We ran GFN1-xTB (tight binding) on intermetallic TaIr7 (space group Fm-3m) and found that its volume of the unit cell (32 atoms) is 471.1 Å³.